DFT results

[r²SCAN+SOC] zirconium nitride Zr4N3 (P-1), Mo_{Zr} (5-fold site), 1 in every 16 substituted (remark: doubtful: it includes the strain energy of another functional's geometry): substitution energy E_sub = 3.11 eV
[r²SCAN] cesium mercury beryllium fluoride CsHgBe2F8 (C2/m): V/N = 16.0 A^3/atom
[r²SCAN+rVV10] BaZrO3(100) covered by La2O2Se(0001): work of separation per unit area = 1.28 J m-2, shortest nearest-neighbour distance across the interface = 2.05 angstrom, interface dipole = -0.03 eV
[HSE] magnesium niobium sulfide MgNb2S4 (Pnnm), (100) surface plane, outermost layer 2 S, subsurface MgNb2, from the bulk band edges: surface electron affinity (EA) = 3.95 eV
[r²SCAN] silver tantalum oxide Ag3TaO4 (C2/c): enthalpy of formation = -1.36 eV per atom
[r²SCAN+rVV10] As–Te–Se glass (29 at.% As, 18 at.% Te and 53 at.% Se) (remark: a learned potential made the glass): ρ = 4.71 g/cm^3
[r²SCAN+rVV10] Pm-3m VRh3(100) on P2/c GdTaO4(001): shortest nearest-neighbour distance across the interface = 1.85 angstrom, interface dipole = 0.41 eV
[r²SCAN] intermetallic YZr2Sn (Cmcm): intensity reflection coefficient at 450 nm = 47 %, intensity reflection coefficient at 550 nm = 53 %, intensity reflection coefficient at 633 nm = 50 %, intensity reflection coefficient at 650 nm = 50 %
[HSE] intermetallic Ag5Zn (P-6m2): min. optical phonon freq. at Γ (imag. as negative) = 37.91 cm-1
[SOGGA] intermetallic CoAuSn4 (P4/mmm): V/N = 21.5 A^3/atom
[r²SCAN] CrZn5 (P-62m): magnetization = 0.57 T, spin polarization at E_F = -4 %
[r²SCAN+rVV10] barium calcium selenide BaCaSe2 (P6_3/mmc): enthalpy of formation = -2.31 eV per atom
[r²SCAN] intermetallic ScAu5Zn4 (P4/mmm): plasma frequency = 6.78 eV, RMS Fermi velocity = 9.81 ×10⁵ m/s, interconnect figure of merit ρλ = 10.9 ×10⁻¹⁶ Ω m², ħω_p,min = 5.21 eV, maximum plasma frequency = 7.45 eV, resistivity–mean free path product along the best axis = 9.22 ×10⁻¹⁶ Ω m²
[r²SCAN] Aurivillius-phase strontium bismuth niobate (Cmc2_1) (remark: signs depend on the cell's orientation): second-order NLO tensor element d33 = -11.6 pm/V, second-order NLO tensor element d32 = -5.60 pm/V, second-order NLO tensor element d31 = -2.27 pm/V
[HSE] intermetallic In2SnBi2 (C2/m), -1% (100) biaxial strain (remark: doubtful): near-Fermi-level density of states (DOS, window half-width ≈ 0.2 eV) = 0.411 states/eV per atom
[r²SCAN] barium nickel arsenide BaNi4As2 (R-3m): V/N = 16.4 A^3/atom